Calculated properties

Crystal  Space group  Case  Method  Result
LiGe₂As₃  No. 44  temperature: 300, grain: 50  Boltzmann equation in PET-MAD, on a structure that the potential relaxed and DFT didn't  average phonon thermal conductivity at room temperature from Boltzmann transport with an ML potential 14.54 W m⁻¹ K⁻¹; phonon thermal conductivity in the direction of highest conductivity at room temperature from Boltzmann transport calculations with an ML potential 18.81 W m⁻¹ K⁻¹; lowest directional lattice thermal conductivity at room temperature from the Boltzmann transport equation with a machine-learning interatomic potential 12.09 W m⁻¹ K⁻¹; κ_L,max/κ_L,min at room temperature (MLIP, BTE) 1.56; mean phonon thermal conductivity κ_ph at room temperature for isotopically pure material (Boltzmann transport, machine-learned force field) 14.90 W m⁻¹ K⁻¹; MLIP-BTE average phonon linewidth normalized by frequency at room temperature 0.9 %
Cs2ZnPdF6  I4/mmm  -  r²SCAN+rVV10  total magnetic moment per atom 0.00 μB per atom